With r2SCAN+D4, we obtain for an As_{S} center in orthorhombic Al2BaS2Se2 (No. 66) (1 out of 8) a ΔE_sub of 3.09 eV.

Calculations on monoclinic Mn2Na3O6Pu (No. 12) with r2SCAN+U yield a magnitude of the spin contribution to the manganese magnetic moment in the presence of SOC of 4.26 μ_B and a magnitude of the spin contribution to the plutonium magnetic moment in the presence of SOC of 2.55 μ_B.

With DFT (r2SCAN), we obtain for BaPd5As2 (Immm) a Ba 5d projected DOS at the Fermi level (states/eV per Ba atom) of 0.43, a Pd 4d projected DOS at the Fermi level (states/eV per Pd atom) of 0.55, an As 4s projected DOS at the Fermi level (states/eV per As atom) of 0.029 and an As 4p projected DOS at the Fermi level (states/eV per As atom) of 0.79.

Calculations on wurtzite-derived N4WZn3 with an optimally tuned hybrid (PBE-based, with a spin-orbit correction) yield a calculated band gap indirectness (E_dir − E_g) from the optimally tuned hybrid of 0.22 eV.